First-principles data

Ag2CdGeTe2S2 in C2 / HSE06 with spin-orbit coupling where it matters, at 300 K / valence-band DOS effective mass m<sub>d</sub>* from HSE06: 0.60 mₑ